Computed values

skutterudite CeFe4P12; rev-vdW-DF2; spin moment of Ce 0.00 μB